Formula & Space group & Case & Functional & Remark & CBM effective mass [m_e] \\
\hline
Na6OTe2 & P-3m1, no. 164 & - & r2SCAN & - & 0.25 \\
KLiMg3O4 & Cm & - & PBEsol & - & 0.38 \\
Cs2SiAsP & Ima2, no. 46 & - & AM05 & - & 0.54 \\
Ag2MnCl6 & R-3 & - & r²SCAN+U+rVV10 & - & 1.70 \\
Cd2ZnHgTe4 & Pmm2, no. 25 & - & r2SCAN & - & 0.07 \\
KLiGa2S4 & I-4 & - & PBEsol & - & 0.34 \\
LuAlH5F & I4mm & - & r2SCAN & - & 0.70 \\
C2H2CuN3 & P-1, no. 2 & - & r²SCAN+rVV10 & - & 1.70 \\
Sr4SeS3 & Cmmm, no. 65 & - & r2SCAN & doubtful & 0.41 \\
HfTeSe4 & P2/m, no. 10 & ultrathin sheet, N = 2 layers & LDA & - & 0.17 \\
GaY2Lu3N6 & P-6m2, no. 187 & - & GAM & - & 0.33 \\
SrB2TeO6 & R-3, no. 148 & - & r2SCAN & - & 0.98 \\
Mg4CsPAs2 & P4/mmm, no. 123 & - & r2SCAN & doubtful & 0.36 \\
TaRbOIBr3 & P1, no. 1 & - & PBEsol & doubtful & 1.41 \\
Cd2FeP2O8 & P-1, no. 2 & - & r²SCAN+U & - & 0.47 \\
NbFr2OF5 & I4mm, no. 107 & - & r2SCAN & - & 36.00 \\